First-principles data

| compound | symmetry | theory | remark | result |
|---|---|---|---|---|
| Au$_{3}$P | Pmmn | r2SCAN meta-GGA | - | unit cell volume (8 atoms) 147.6 Å³; volume per atom 18.45 Å³ |
| Ti$_{4}$Fe$_{6}$O$_{15}$ | P$\bar{1}$ | r2SCAN+U | - | unit cell volume 525.5 Å³; number of formula units Z 2 |
| Al$_{2}$S$_{3}$ | R$\bar{3}$c | DFT (PBEsol) | - | unit cell volume (hexagonal axes, Z = 6) 513.9 Å³ |
| Ru$_{3}$VTa$_{2}$Si$_{3}$ | Amm2 | SevenNet-0 (machine-learned potential) | - | unit-cell volume 262.7 Å³; number of formula units Z 2 |
| cubic GaN | - | DFT (PBEsol) | - | cell volume (Z = 4) 90.91 Å³ |
| NbHfCAs | P$\bar{6}$m2 | r2SCAN meta-GGA | - | unit-cell volume 119.8 Å³; number of atoms in the cell 8 |
| V$_{2}$NiSr$_{3}$O$_{9}$ | P$\bar{3}$m1 | PBE+U | - | unit cell volume (Z = 1) 179.6 Å³; volume per atom 11.97 Å³ |
| Fe$_{2}$ScCP | Cmcm | PET-OMat-S (machine-learned potential) | - | unit cell volume (20 atoms) 234.6 Å³; volume per atom 11.73 Å³ |
| Mn2TaSe6 | C2/m | r2SCAN+rVV10 | - | cell volume (18 atoms) 394.6 Å³; volume per atom 21.92 Å³ |
| VCuTlCs$_{2}$Te$_{4}$ | Pna2$_{1}$ | r2SCAN meta-GGA | - | conventional cell volume 1370 Å³; number of atoms in the cell 36 |
| MgNaRbCl$_{4}$ | I4mm | PET-OMat-S (machine-learned potential) | - | unit cell volume 387.9 Å³; number of atoms in the cell 14 |
| B2 MgAg | Pm$\bar{3}$m | DFT (PBE) | doubtful | cell volume (Z = 1) 37.04 Å³ |